Calculated properties

1. HfZr2Sn2 (No. 127): r²SCAN volume of the unit cell 225.5 Å³, number of atoms in the cell 10
2. Pb4SSeTe2 (No. 25): GGA-PBEsol volume of the unit cell 242.0 Å³, number of formula units Z 1, volume per atom 30.25 Å³
3. Tl4Se3S (No. 42): rev-vdW-DF2 volume of the unit cell (32 atoms) 919.8 Å³
4. TiO2 (No. 180): SevenNet-0 (machine-learned potential) volume of the unit cell 181.2 Å³, number of formula units Z 3, volume per atom 20.14 Å³
5. Mg3HgTeSe3 (Ima2): PET-OMat-S (machine-learned potential) volume of the unit cell (32 atoms) 945.4 Å³
6. Ga2AlN3 (P3m1): r²SCAN volume of the unit cell (12 atoms) 132.6 Å³
7. Mo3Rh5 (No. 38): N12 volume of the unit cell (16 atoms) 226.7 Å³
8. TaGeSi (No. 107): PET-OMAD-S (machine-learned potential) volume of the unit cell 90.91 Å³, number of atoms in the cell 6
9. 9R-BaRuO3 (R-3m): r²SCAN volume of the unit cell (hexagonal axes) 621.5 Å³, number of formula units Z 9
10. SiC (No. 194): PET-OMat-S (machine-learned potential) volume of the unit cell (4 atoms) 33.94 Å³, volume per atom 8.485 Å³
11. NaLuAl4 (Pm): GGA-PBEsol volume of the unit cell (6 atoms) 120.3 Å³
12. Ni5Cu (No. 8): EAM (force field) volume of the unit cell (Z = 2) 134.0 Å³
13. Ta5W2 (No. 166): r²SCAN volume of the unit cell (hexagonal axes) 364.1 Å³, number of formula units Z 3, volume per atom 17.34 Å³
14. CoPt3Ni2 (No. 10): PET-OMat-S (machine-learned potential) volume of the unit cell (12 atoms) 160.3 Å³, volume per atom 13.36 Å³
15. HCl (No. 188): r2SCAN+D4 volume of the unit cell 238.7 Å³, number of formula units Z 6
16. Ir2Ni (No. 164): PET-OMat-S (machine-learned potential) volume of the unit cell (3 atoms) 40.37 Å³